r2SCAN+rVV10 with HSE06 band edges predicts that orthorhombic ordered GeSe0.5S0.5 (space group Pmc2_1) has an n-type doping limit (E_CBM − E_F) of 0.62 eV.